Simulation summary

Crystal & Symmetry & Case & Functional & Remark & Result & experiment \\
\hline
WNbSeS$_{3}$ & Pm & - & r2SCAN+rVV10 & - & E_above_hull 27 meV per atom; cohesive energy per atom 5.51 eV per atom; DOS(E$_{F}$) 0.38 per eV per atom; bare electronic specific heat coefficient γ 5.34 mJ/(mol K²); density 6.44 g/cm^3; formation energy with SOC -0.986 eV per atom & - \\
γ′-AlNi$_{3}$ & Pm-3m & double counting: fixed, kelvin: 600 & PBEsol+DMFT at 600 K with a fixed double counting, paramagnetic & - & DMFT spectral gap in the paramagnetic state 0.0 eV; DMFT mass enhancement 1.60; Sommerfeld coefficient γ per formula unit from DMFT 20.7 mJ/(mol K²); largest long-lived local moment of the paramagnet along a single axis from dynamical mean-field theory 0.10 μ_B; largest unscreened (instantaneous) local moment along one axis within DMFT 1.00 μ_B & AlNi3 (Cu3Au type, Pm-3m): band gap = 0 eV (a metal, no gap), Sommerfeld coefficient = 10.74 ×10⁻⁴ k_B/K per atom (zero field, fit with T^2 ln T spin-fluctuation term, heat capacity) \\
Fe2WCSn & P4/mmm & +1% biaxial strain in the (001) plane & PBEsol+DMFT & - & electronic heat capacity coefficient 117.05 mJ/(mol K²) & - \\
Zn$_{4}$Au$_{3}$AgY$_{2}$ & P-4m2 & - & r²SCAN & - & E_above_hull 45 meV per atom; cohesive energy per atom 3.23 eV per atom; DOS(E$_{F}$) 0.46 per eV per atom; bare electronic specific heat coefficient γ 10.8 mJ/(mol K²); density 9.83 g/cm^3; formation energy with SOC -0.526 eV per atom & - \\
Pd3In & Pm-3m & - & r²SCAN & - & E_above_hull 30 meV per atom; cohesive energy per atom 4.15 eV per atom; DOS(E$_{F}$) 0.75 per eV per atom; bare electronic specific heat coefficient γ 7.08 mJ/(mol K²); density 11.27 g/cm^3 & - \\
GaNa$_{2}$KO$_{3}$ & Pnma & - & r²SCAN & - & vibrational entropy S$_{vib}$ at T = 50 K 13.3 J/(mol K); vibrational entropy S$_{vib}$ at T = 100 K 50.4 J/(mol K); vibrational entropy S$_{vib}$ at T = 200 K 122.5 J/(mol K); vibrational entropy S$_{vib}$ at T = 298 K 177.8 J/(mol K); vibrational entropy S$_{vib}$ at T = 600 K 288.4 J/(mol K); vibrational entropy S$_{vib}$ at T = 1000 K 375.2 J/(mol K) & - \\
FeW$_{5}$Nb$_{6}$ & Immm & - & r²SCAN & - & E_above_hull 60 meV per atom; cohesive energy per atom 6.92 eV per atom; DOS(E$_{F}$) 0.53 per eV per atom; bare electronic specific heat coefficient γ 15.1 mJ/(mol K²); density 12.83 g/cm^3; formation energy with SOC 0.017 eV per atom & - \\
BaC$_{2}$ & C2/c & - & r²SCAN & - & C$_{V}$ at 50 K 22.8 J/(mol K); C$_{V}$ at 100 K 44.1 J/(mol K); C$_{V}$ at 200 K 59.1 J/(mol K); C$_{V}$ at 298 K 63.0 J/(mol K); C$_{V}$ at 600 K 67.5 J/(mol K); C$_{V}$ at 1000 K 70.8 J/(mol K) & BaC2 (I4/mmm): heat capacity = 63.9 J/(mol K) (298.15 K) \\
TeSO$_{4}$ & Cc & - & r2SCAN, harmonic & - & upper-to-lower edge frequency ratio of the lowest phonon band gap (r2SCAN, 1 if no gap) 1.07; DFT-r2SCAN zero point energy 72.4 meV per atom; r²SCAN-calculated S$_{vib}$ at 298 K 132.6 J/(mol K) & - \\
Ga$_{2}$V$_{3}$ & - & (100)-oriented slab, roughly 10 angstroms thick & PBEsol+DMFT & - & electronic heat capacity coefficient 15.830 mJ/(mol K²) & - \\
Ga$_{2}$BeO$_{4}$ & Pnma & - & r2SCAN, quasi-harmonic to first order, at constant pressure, with the electrons' part, if any & - & constant-pressure heat capacity C$_{p}$ at 300 K computed with the r2SCAN functional 119.7 J/(mol K) & - \\
ThNCl & P4/nmm & temperature: 300 & self-consistent phonons (a learned potential corrected by r2SCAN, on DFT's structure as the potential relaxed it when warm) & - & F$_{vib}$(300 K, SCPH, r2SCAN-corrected MLIP) 2.8 meV per atom; lattice vibrational entropy at T = 300 K (SCPH, ML force field corrected to r2SCAN) 84.6 J/(mol K); dynamical stabilization temperature (SCPH, r2SCAN-corrected potential) 0.0 K; anharmonicity measure σ^A at 300 K without zero-point motion (SCPH, r2SCAN-corrected potential) 0.17 & - \\
Ba$_{6}$SbPo$_{2}$I$_{3}$ & C2/m & - & r2SCAN+rVV10 & - & E_above_hull 0.0 meV per atom; cohesive energy per atom 3.84 eV per atom; DOS(E$_{F}$) 0.37 per eV per atom; bare electronic specific heat coefficient γ 10.6 mJ/(mol K²); density 5.50 g/cm^3; formation energy with SOC -1.688 eV per atom & - \\
C$_{7}$H$_{6}$FNO$_{4}$ & C2/c & - & r2SCAN+rVV10 & - & vibrational entropy S$_{vib}$ at T = 50 K 25 J/(mol K); vibrational entropy S$_{vib}$ at T = 100 K 68 J/(mol K); vibrational entropy S$_{vib}$ at T = 200 K 146 J/(mol K); vibrational entropy S$_{vib}$ at T = 298 K 213 J/(mol K); vibrational entropy S$_{vib}$ at T = 600 K 384 J/(mol K); vibrational entropy S$_{vib}$ at T = 1000 K 560 J/(mol K) & - \\
Ta4PtP & P4/mcc & element: Pt & r2SCAN, harmonic & - & upper-to-lower edge frequency ratio of the lowest phonon band gap (r2SCAN, 1 if no gap) 1; DFT-r2SCAN zero point energy 29.7 meV per atom; r²SCAN-calculated S$_{vib}$ at 298 K 214.8 J/(mol K); average vibrational frequency of Pt (r2SCAN) 160 1/cm; average force constant of the Pt atoms from the r2SCAN meta-GGA 336 N/m; r2SCAN rms vibrational amplitude of Pt per Cartesian direction at 0 K 0.0258 Å & - \\
LaInS2 & R-3m & - & GGA-PBEsol & - & frequency of the lowest Γ-point optical mode (negative values denote imaginary frequencies) 48.48 1/cm; mean clamped-ion dielectric constant 8.190; orientation-averaged linear thermal expansion coefficient α$_{L}$(300 K) 18.72 ppm/K; Grüneisen parameter at 300 K 1.705; heat capacity at 300 K under constant pressure 98.56 J/(mol K); entropy (298.15 K) 168.00 J/(mol K) & - \\
Cu3CoCr8Se16 & P-4m2 & - & r²SCAN & - & E_above_hull 2 meV per atom; cohesive energy per atom 3.73 eV per atom; DOS(E$_{F}$) 0.35 per eV per atom; bare electronic specific heat coefficient γ 23.2 mJ/(mol K²); density 5.71 g/cm^3 & - \\
CoZrC & P-62m & (10-10) face, t$_{film}$ = 5.1 Å & PBEsol+DMFT & - & electronic heat capacity coefficient 11.997 mJ/(mol K²) & - \\
Ti$_{4}$BO & P2/m & - & PBEsol+DMFT & - & electronic heat capacity coefficient 13.344 mJ/(mol K²) & - \\
ZnAu$_{2}$LaBa$_{2}$ & P4/mmm & - & a learned potential, harmonic, on a structure that the potential relaxed and DFT didn't & - & upper-to-lower edge frequency ratio of the lowest phonon band gap (machine-learning potential, 1 if no gap) 1; zero-point vibrational energy (ZPVE) from a machine-learning interatomic potential 13.2 meV per atom; vibrational contribution to the entropy at T = 298 K (ML potential) 321.6 J/(mol K) & - \\
Ir$_{2}$RuY$_{4}$ & R-3m & - & r²SCAN & - & E_above_hull 19 meV per atom; cohesive energy per atom 5.98 eV per atom; DOS(E$_{F}$) 0.46 per eV per atom; bare electronic specific heat coefficient γ 7.56 mJ/(mol K²); density 8.95 g/cm^3; formation energy with SOC -0.679 eV per atom & - \\
Pt$_{2}$Mo & C2/m & - & PBEsol+DMFT & - & electronic heat capacity coefficient 4.728 mJ/(mol K²) & - \\
Ni$_{9}$Co$_{2}$Fe & P4/mmm & - & r²SCAN & - & E_above_hull 23 meV per atom; cohesive energy per atom 4.70 eV per atom; DOS(E$_{F}$) 0.84 per eV per atom; bare electronic specific heat coefficient γ 23.8 mJ/(mol K²); density 9.07 g/cm^3 & - \\
Co4CuSe8 & F-43m & -0.5% biaxial strain in the (111) plane & PBEsol+DMFT & - & electronic heat capacity coefficient 24.74 mJ/(mol K²) & - \\
NaGeSbO5 & C2/c & - & r²SCAN & - & C$_{V}$ at 50 K 21.6 J/(mol K); C$_{V}$ at 100 K 62.4 J/(mol K); C$_{V}$ at 200 K 116.8 J/(mol K); C$_{V}$ at 298 K 147.2 J/(mol K); C$_{V}$ at 600 K 181.6 J/(mol K); C$_{V}$ at 1000 K 192.8 J/(mol K) & - \\
RhMg$_{2}$Y & Cmcm & - & r²SCAN & - & E_above_hull 22 meV per atom; cohesive energy per atom 3.72 eV per atom; DOS(E$_{F}$) 0.57 per eV per atom; bare electronic specific heat coefficient γ 5.40 mJ/(mol K²); density 4.67 g/cm^3 & - \\
Sc$_{8}$C$_{3}$NS$_{3}$ & R-3m & - & r²SCAN & - & E_above_hull 16 meV per atom; cohesive energy per atom 6.11 eV per atom; DOS(E$_{F}$) 0.22 per eV per atom; bare electronic specific heat coefficient γ 8.0 mJ/(mol K²); density 3.59 g/cm^3 & - \\
a-Si$_{0.73}$H$_{0.16}$B$_{0.11}$ (mass density 2.262 g cm⁻³) & - & - & r2SCAN+rVV10 & a learned potential made the glass & S$_{vib}$(300 K) 2.07 k_B per atom; zero-point energy per atom 90.2 meV per atom & - \\
La$_{8}$GeSe$_{7}$ & Fm-3m & - & r2SCAN+rVV10 & - & E_above_hull 1 meV per atom; cohesive energy per atom 5.70 eV per atom; DOS(E$_{F}$) 0.54 per eV per atom; bare electronic specific heat coefficient γ 20.5 mJ/(mol K²); density 6.33 g/cm^3 & - \\
Sc3MoMn8 & P1 & - & r²SCAN & - & E_above_hull 62 meV per atom; cohesive energy per atom 3.68 eV per atom; DOS(E$_{F}$) 0.78 per eV per atom; bare electronic specific heat coefficient γ 22.1 mJ/(mol K²); density 5.79 g/cm^3 & - \\
Ca2LaIn9 & P4/mmm & - & r²SCAN & - & E_above_hull 32 meV per atom; cohesive energy per atom 2.94 eV per atom; DOS(E$_{F}$) 0.46 per eV per atom; bare electronic specific heat coefficient γ 13.1 mJ/(mol K²); density 6.63 g/cm^3 & - \\
TiTa(PO4)3 & R3c & - & r²SCAN & - & C$_{V}$ at 50 K 42 J/(mol K); C$_{V}$ at 100 K 107 J/(mol K); C$_{V}$ at 200 K 207 J/(mol K); C$_{V}$ at 298 K 270 J/(mol K); C$_{V}$ at 600 K 362 J/(mol K); C$_{V}$ at 1000 K 398 J/(mol K) & - \\